monoclinic KMgFe(PO$_{4}$)$_{2}$ (P2$_{1}$/c, no. 14) | r2SCAN+U | P–O nearest-neighbor distance 1.52 Å | Fe–O nearest-neighbor distance 1.91 Å | Mg–O nearest-neighbor distance 2.01 Å | K–O nearest-neighbor distance 2.76 Å
tetragonal CrCo$_{2}$ZnC (P4/mmm, no. 123) | r²SCAN | local magnetic moment on Cr 1.90 μB | local magnetic moment on Co 1.15 μB | local magnetic moment on Zn -0.06 μB | local magnetic moment on C -0.11 μB
YSi2 (P6/mmm), +1.2% shear strain between [0001] and [1-100] | r²SCAN | near-Fermi-level density of states (DOS, window half-width ≈ 0.2 eV) 0.553 states/eV per atom | avg. Fermi velocity v$_{F}$ 7.390 10⁵ m/s | strain energy 0.432 meV/atom | shear stress τ 0.597 GPa
hexagonal Sc$_{2}$O (P6$_{3}$mc, no. 186) | HSE | heat of formation -2.0 eV atom⁻¹
α-K$_{2}$ZnBr$_{4}$ | r2SCAN+rVV10 | Zn-site V$_{zz}$ 0.53 ×10²¹ V/m² | asymmetry parameter of the electric field gradient at Zn 0.73 | size of the Zn NMR quadrupolar coupling C$_{Q}$ 1.56 MHz | highest-frequency Zn NQR line 0.430 MHz
monoclinic CdSn$_{2}$S$_{2}$Br$_{2}$ (C2/m, no. 12) | HSE | calculated direct gap E$_{g}$^dir 2.53 eV | calculated fundamental gap including spin–orbit effects 2.36 eV | calculated SOC-corrected minimum direct gap 2.52 eV
tetragonal KDySe$_{4}$ (P4/nbm, no. 125) | r2SCAN+rVV10 | theoretical density 5.45 g/cm3 | signed distance to the hull of all other phases (positive above) 1 meV/atom
cubic ScPd$_{3}$ (100)/cubic ZnGa$_{2}$O$_{4}$ (100) stack | r2SCAN+rVV10 | closest atomic contact across the interface 1.91 Å | interface dipole Δ -1.70 eV
orthorhombic Hf$_{3}$Ga$_{3}$Al$_{2}$ (Cmcm, no. 63) | r²SCAN | electron occupation of the 3p subshell per aluminum atom 2.2 | mean energy of the filled aluminum 3p states measured from the Fermi level -3.88 eV
(11$\bar{2}$0)-oriented rhombohedral KIrF$_{6}$ surface (R$\bar{3}$m, no. 166), 3.8 Å thick | HISS | calculated band-gap energy 3.0 eV
YIr2AlB (Cmcm) | r²SCAN | ρλ figure of merit along the worst transport axis 33.9 ×10⁻¹⁶ Ω m²
tetragonal ordered In$_{0.2}$Al$_{0.8}$As$_{0.8}$Sb$_{0.2}$ (I$\bar{4}$m2, no. 119), using the GaAl$_{4}$As$_{4}$Sb cell parameters | GGA-PBEsol | hole conductivity effective mass (directional harmonic mean) 0.196 m₀ | shear modulus (VRH average) 33.51 GPa | isotropic Young's modulus in the Voigt–Reuss–Hill (VRH) scheme 87.82 GPa | stiffness matrix element C11 130.3 GPa | stiffness matrix element C12 39.88 GPa